Within r2SCAN+rVV10, GaGeSe (P-3m1) is found to have a unit-cell volume of 288.5 Å³ and a number of formula units Z of 4. Na3Cd14RhTe16 (C2) was studied in r2SCAN+rVV10, where its unit-cell volume equals 2262 Å³ and its number of formula units Z equals 2.